Computed values

We ran r2SCAN+rVV10 on WMo3S8 [Pmm2] and found that its conventional cell volume is 216.9 Å³, its number of formula units Z is 1 and its volume per atom is 18.07 Å³.